r²SCAN predicts that the vacancy–P complex (Va_Si–P_Si) in zircon-type HfSiO4 (remark: P_Si–v_Si(-5) has rearranged away from the named sites; P_Si–v_Si(-5) may not be converged; P_Si–v_Si can rearrange into a lower defect; v_Si(-4) may not be converged; v_Si can rearrange into a lower defect) has an E_bind (energy released on pairing) for (P_Si–Va_Si)′′′′′ from P_Si′ + Va_Si′′′′ of -0.64 eV. r²SCAN gives Ni2IrPt5 (space group Pbam, orthorhombic) a Ni spin moment magnitude (with SOC) of 1.00 μ_B. r²SCAN predicts that the (103) surface of NdMn2Si2 (space group I4/mmm) has a specific surface energy of 1.24 J/m^2. GGA-PBEsol gives the (116) surface of Li2In3Ge3 (space group I-4m2) a work function φ of 4.35 eV. r²SCAN predicts that Li2UPuN4 (space group I-4m2, tetragonal) has an E_hull of 0.0 meV per atom, an energy of cohesion of 5.21 eV per atom, a volumetric mass density of 8.68 g cm⁻³ and a formation energy with SOC of -1.383 eV per atom. r²SCAN predicts that Ca2ScIrO6 (space group P2_1/c, monoclinic) has a volumetric mass density of 5.78 g cm⁻³. r²SCAN gives Sc5SbAs4 (space group I4/m, tetragonal) an absolute value of eQV_zz/h at the arsenic nucleus of 12.7 MHz and a highest As NQR frequency of 6.45 MHz. mTASK gives Rb2NiH4 (space group I4/mmm) (remark: doubtful) an average electron effective mass of 1.92 mₑ.